r²SCAN predicts that SrRu2Ge2 (space group I4/mmm) has a cell volume V (10 atoms) of 192.7 Å³.
GGA-PBEsol predicts that Mn2FeSi (space group F-43m) (remark: not the ground state; doubtful) has a cell volume V (16 atoms) of 169.3 Å³.
MACE-MPA-0 (machine-learned potential) predicts that SnSiS2Se2 (space group C2) has a unit cell volume of 338.6 Å³ and a number of formula units Z of 2.
HSE gives RbAlO2 (space group Fd-3m) a cell volume (Z = 8) of 518.4 Å³.
GGA-PBEsol gives TlBi (space group Pm-3m) a unit cell volume of 58.98 Å³ and a number of formula units Z of 1.
GGA-PBEsol gives ScHf3C4 (space group Pm-3m) a cell volume V (8 atoms) of 97.60 Å³ and a volume per atom of 12.20 Å³.
HSE gives Cs2HfBr4ClI (space group I4mm) a unit cell volume of 711.5 Å³ and a number of atoms in the cell of 18.
GGA-PBEsol gives RuCo3Ni3 (space group R3m) a unit cell volume (hexagonal axes) of 229.6 Å³ and a number of atoms in the cell of 21.
SevenNet-l3i5 (machine-learned potential) predicts that HfTaNbC3 (space group I4mm) has a unit cell volume (Z = 2) of 141.1 Å³.
r²SCAN gives KBiTe2 (space group R-3m) a unit cell volume (hexagonal axes) of 446.9 Å³, a number of formula units Z of 3 and a volume per atom of 37.24 Å³.
PET-OMat-S (machine-learned potential) predicts that Ag5CuSn2 (space group Pmm2) has a cell volume V of 149.5 Å³ and a number of formula units Z of 1.
GGA-PBE predicts that zinc-blende AlP (space group F-43m) has a conventional cell volume (Z = 4) of 166.9 Å³ and a volume per atom of 20.86 Å³.
r²SCAN gives Ta5CuAu3 (space group I4mm) a unit cell volume (18 atoms) of 306.2 Å³.
PET-MAD-S 1.6 (machine-learned potential) predicts that SrBiO2Cl (space group Cmcm) has a cell volume V of 400.5 Å³, a number of formula units Z of 4 and a volume per atom of 20.03 Å³.
r²SCAN gives Fe7Sn (space group Im-3m) a unit cell volume of 204.8 Å³ and a number of formula units Z of 2.
GGA-PBE predicts that Nb (columbium) has a cell volume V of 36.58 Å³ and a number of atoms in the cell of 2.
PET-MAD-S 1.6 (machine-learned potential) gives HfWS5 (space group I4mm) a cell volume V (Z = 2) of 477.0 Å³.
r²SCAN gives BAlIn2Sb2As2 (space group Amm2) a cell volume (16 atoms) of 414.8 Å³.
MACE-MPA-0 (machine-learned potential) predicts that TaLi5Zn4 (space group P4/mmm) has a unit cell volume (10 atoms) of 155.8 Å³ and a volume per atom of 15.58 Å³.
r²SCAN gives Ta3TiV6W2 (space group R3m) a unit cell volume (hexagonal axes, Z = 3) of 554.9 Å³.
r²SCAN gives Ca3Ni2Zn3 (space group Pnma) a volume of the unit cell of 649.3 Å³ and a number of formula units Z of 4.
AM05 predicts that CaMgAl4 (space group F-43m) has a cell volume V of 475.1 Å³ and a number of atoms in the cell of 24.
r²SCAN predicts that austenitic Ni2MnGa has a volume of the conventional unit cell of 192.0 Å³ and a number of formula units Z of 4.
r²SCAN+rVV10 gives Cu2Te (dicopper telluride) (space group R-3m) a unit cell volume (hexagonal axes) of 355.0 Å³ and a number of formula units Z of 6.